L12 YIn3, under an applied pressure of 2 GPa by r2SCAN meta-GGA (remark: doubtful) → average Fermi velocity 7.328 10⁵ m/s
trigonal AgAl (space group No. 164) by r2SCAN meta-GGA → average Fermi velocity 8.532 10⁵ m/s
B2 ZrRu (space group No. 221), +1.5% isotropic strain within the (001) plane by DFT (PBEsol) (remark: doubtful) → average Fermi velocity 5.987 10⁵ m/s
TaGa3 (space group I4/mmm) by DFT (PBEsol) (remark: doubtful) → average Fermi velocity 3.749 10⁵ m/s, Drude plasma energy ħω_p averaged over directions 2.622 eV, intraband plasma energy for polarisation parallel to the c axis 2.619 eV, ρλ along the c-axis 32.52 10⁻¹⁶ Ω m²
cubic TiOs (space group No. 221), in the unit cell of HfOs by DFT-LDA (remark: doubtful) → average Fermi velocity 5.249 10⁵ m/s
Ag2CuSn (space group I-4m2) by DFT (PBEsol) (remark: doubtful) → average Fermi velocity 9.373 10⁵ m/s
D022 vanadium trialuminide, +3% isotropic strain within the (001) plane by PW91 → average Fermi velocity 2.048 10⁵ m/s, total energy per atom referenced to zero strain 23.99 meV per atom, mean in-plane stress σ_∥ (positive = tensile) 7.829 GPa
cubic NiMo (space group No. 221), in the unit cell of WMo by optB88-vdW (remark: doubtful) → average Fermi velocity 2.670 10⁵ m/s